With r2SCAN, we obtain for tetragonal AgCu2 in I4/mmm, No. 139 an E_form of 0.05 eV per atom.
With PBEsol, we obtain for Na substituting for Ca (NaCa) in tetragonal CaB2C2 in I4/mcm, No. 140 (1 of 8 replaced) a substitution energy E_sub of 2.87 eV.
Calculations on orthorhombic AuCsO2 in Cmcm, No. 63 with r2SCAN yield an E_above_hull of 0.0 meV per atom, a cohesive energy per atom of 3.34 eV per atom, a density of 6.09 g/cc and a formation energy with SOC of -0.924 eV per atom.
Calculations on LaIrIn2Bi in P4/mmm with r2SCAN+rVV10 yield a ρλ product along the least favorable axis of 19.7 ×10⁻¹⁶ Ω m².
With r2SCAN, we obtain for orthorhombic potassium beryllium phosphate in Pna21, No. 33 (for T = 300 K) a frequency below which phonons contribute 90% of κL in 100 nm grains of 559 cm^-1.
With r2SCAN, we obtain for ZrNi2P2 in P-3m1 an Im ε_inter at ħω = 3 eV of 15 and an Im ε_inter at ħω = 5 eV of 8.2.
With optPBE-vdW, we obtain for cubic ZnAuGe (110) in F-43m, No. 216 (t_film = 8.6 Å) an E_vac − EF of 4.71 eV.
Calculations on tetragonal VTi2Ge2 (101) in P4/mbm, No. 127 (t_film = 7.7 Å) with r2SCAN yield a mean density of states in a window of roughly ±0.2 eV centred on EF of 0.729 states/eV per atom.